YRhSbO (No. 129) by r²SCAN => imaginary part of the dielectric constant due to interband transitions at 3 eV 8.7, imaginary part of the dielectric constant due to interband transitions at 5 eV 7.3
Ag2Cu(SeO3)2 (C2/m) by r2SCAN+U+rVV10 => magnetic polarization J 0.072 T
olivine-type calcium thiosilicate, S(i) by HSE (remark: further charges may be stable) => (0/+2) level relative to the valence band maximum 0.74 eV, (0/+2) level's depth below the conduction band minimum 3.51 eV, (−2/0) level relative to the valence band maximum 2.67 eV, (−2/0) level's depth below the conduction band minimum 1.58 eV
Hf2Ti3Bi2 (C2/m) by r²SCAN => net magnetic moment μ 0.00 μB per atom
CsRhS2 (R-3m) by HSE => V/N 22.2 Å³/atom
ScZrMo2C3 (No. 8) by r²SCAN (remark: metallic, and in good metals electrons carry most of the heat) => B/G 1.81, longitudinal acoustic velocity 7.19 km s⁻¹, transverse wave speed cT 4.06 km s⁻¹, average speed of sound 4.51 km s⁻¹, TD 570 K, minimum phonon thermal conductivity 1.5 W/(m·K)
amorphous Si–N (81 at.% Si and 19 at.% N, density 2.289 g/cm³) by r2SCAN+rVV10 (remark: a learned potential made the glass) => amorphous limit of thermal conductivity (Cahill–Pohl) at 300 K 1.1 W/(m·K), high-temperature minimum thermal conductivity (Cahill model) 1.4 W/(m·K), compressional wave velocity 7.77 km s⁻¹, transverse sound velocity vt 4.73 km s⁻¹
BaAgAuSnSe4 (C2), neutral Sn vacancy, 32-atom cell by r²SCAN => mean outward displacement of first-shell atoms from the defect site -0.103 Å, largest displacement of a host atom 0.302 Å
CeAs5 (No. 11), at 3 GPa by GGA-PBEsol => net magnetic moment μ 0.05 μB per atom
CaZnF4 (No. 88), p-type transport by r2SCAN+SOC (remark: The holes are so heavy that they may hop rather than move in bands, which the calculation assumes) => Seebeck coefficient (1e+18 cm⁻³ doping, 600 K) 884 μV K⁻¹, Seebeck coefficient (1e+19 cm⁻³ doping, 600 K) 685 μV K⁻¹, Seebeck coefficient (1e+20 cm⁻³ doping, 600 K) 487 μV K⁻¹, Seebeck coefficient (1e+21 cm⁻³ doping, 600 K) 286 μV K⁻¹
rhodium silicide (RhSi) (No. 14), electrons as charge carriers by r2SCAN+SOC (remark: The undoped crystal's own electrons and holes change the coefficient by 10 μV/K or more up to 10²¹ per cm³ at 300 K, up to 10²¹ at 600 K and up to 10²¹ at 900 K, and the second set's often at heavier doping and lower temperature too. Those values hang on the overlap, and on giving electrons and holes the same relaxation time. HSE06 gives these bands no gap) => Seebeck coefficient (1e+18 cm⁻³ doping, 300 K) -4 μV K⁻¹, Seebeck coefficient (1e+19 cm⁻³ doping, 300 K) -4 μV K⁻¹, Seebeck coefficient (1e+20 cm⁻³ doping, 300 K) -7 μV K⁻¹, Seebeck coefficient (1e+21 cm⁻³ doping, 300 K) -35 μV K⁻¹
C14H18N2OS (No. 2) by r2SCAN+rVV10 => C 2p orbital occupancy per atom 2.8, occupied C 2p band center relative to the valence band maximum -5.23 eV, H 1s orbital occupancy per atom 0.7, occupied H 1s band center relative to the valence band maximum -5.56 eV, O 2p orbital occupancy per atom 4.1, occupied O 2p band center relative to the valence band maximum -4.85 eV
HfO2 with a TaTl overlayer by r2SCAN with HSE06 band edges (remark: a learned potential made the glass; doubtful) => p-type Schottky barrier 3.892 eV
K2MoF5 (No. 15) by r2SCAN+U => magnetic transition temperature (MFA) 9.9 K, Curie–Weiss θ -9.2 K, magnon bandwidth 1.8 meV, spin-wave velocity along the fastest direction 1.1 km s⁻¹
CrRuIr2 (No. 25) by r²SCAN => C11 589 GPa, C12 128 GPa, C13 168 GPa, C22 548 GPa, C23 154 GPa, C33 582 GPa
Mg5MnSe6 (No. 12) by r²SCAN => CBM effective mass 0.32 m_0